Simulation summary

In4AlAs5 (#8), +1.5% biaxial strain in the (100) plane, other dimensions held
functional: DFT-HSE06
mean distance to the nearest neighbour: 2.590 Å
shortest distance from In to its first shell of neighbours: 2.645 Å
longest distance from In to its first shell of neighbours: 2.682 Å

RbSrFe2Br8 (#1)
functional: r2SCAN+U+rVV10
electron mass (along b): 13 m_e

BaGeSe3 (Cmce)
functional: r2SCAN+rVV10
net moment: 0.00 μB/atom

melt-quenched amorphous Si0.92Al0.08O1.96
functional: a learned potential
density: 2.193 g/cm³
number density: 65.857 atoms/nm³
mean coordination of the cations: 3.992

Li2PaMoO6 (#2)
functional: DFT-r2SCAN
energy above hull: 103 meV/atom
cohesive energy: 5.96 eV/atom
density: 6.21 g/cm³
formation energy with spin-orbit coupling: -2.753 eV/atom

CsIn2PuI6 (#1)
functional: r2SCAN+U
mean Bader charge (Cs): 0.85 e
mean Bader charge (In): 0.66 e
mean Bader charge (Pu): 1.80 e
mean Bader charge (I): -0.66 e

Nb2VWC3 (R3m), (11-20) surface, 7.7 Å film
functional: DFT-HSE06
remark: doubtful: it includes the strain energy of another functional's geometry
surface energy: 3.07 J/m2

(110)-oriented Sc3WO7 surface (#20), terminated by a half layer of O over 2 O, 2 Sc, 2 Sc, 2 O, 2 O and 2 O, from the bulk band edges
functional: r2SCAN+U
surface ionization energy: 5.30 eV